At the r2SCAN level, Ir7Cu [Fm-3m] shows a volume of 14 Å³ per atom.